We ran DFT (r2SCAN) on Ca3Al2As4 (Pnnm) and found that its specific heat at constant volume at 298 K is 0.438 kJ/(kg K).
We ran r2SCAN+U on K2Zn4Mn2Si4O15 (Imm2) and found that its specific heat at constant volume at 298 K is 0.605 kJ/(kg K).
We ran DFT (r2SCAN) on K2CuF4 (Cmce) and found that its specific heat at constant volume at 298 K is 0.725 kJ/(kg K).
When Fe14O15 (P-1) is calculated with r2SCAN+U, the specific heat at constant volume at 298 K is 0.586 kJ/(kg K).
We ran r2SCAN+rVV10 on CuZrF6·4H2O (P2_1/c) and found that its specific heat at constant volume at 298 K is 0.886 kJ/(kg K).
We ran r2SCAN+rVV10 on AuBrF6 (P2_1) and found that its specific heat at constant volume at 298 K is 0.427 kJ/(kg K).
When GeSiSe3 (C2/m) is calculated with r2SCAN+rVV10, the specific heat at constant volume at 298 K is 0.339 kJ/(kg K).
When RuAsP (Pmn2_1) is calculated with DFT (r2SCAN), the specific heat at constant volume at 298 K is 0.315 kJ/(kg K).